crystal & symmetry & case & theory & remark & result \\
\hline
K6Na3GaSb4 & P63/mmc & Na on Ga's site & r²SCAN+rVV10 with HSE06 band edges & - & ZPL energy for electron capture by the 0 charge state 0.88 eV; Franck–Condon relaxation energy on electron trapping by the 0 charge state 0.22 eV; ⟨ħω⟩ (e⁻ capture, initial q = 0) 18 meV; lower bound to the Huang-Rhys S factor for electron capture at a centre in charge state 0 12.0; classical electron capture barrier ΔEb (initial charge 0) 0.50 eV; luminescence band maximum for radiative capture of an electron by the defect with charge 0 0.66 eV \\
RbYS2 & R-3m & Y-on-Rb antisite defect (Y_Rb) & r²SCAN+rVV10 with HSE06 band edges & further charges may be stable & zero-phonon energy for hole capture at a centre of charge +1 2.59 eV; relaxation energy for hole capture in charge state +1 0.46 eV; average phonon energy for hole capture in charge state +1 26 meV; lower-bound Huang-Rhys factor for capture of a hole by the defect with charge +1 17.6; classical energy barrier for hole capture by multiphonon emission at charge +1 2.46 eV; free-to-bound emission peak (radiative hole capture, initial q = +1) 2.13 eV \\